rhombohedral GeSbTe3 in R-3
functional: r2SCAN+rVV10
remark: without LO-TO splitting
top zone-centre optical mode: 290 1/cm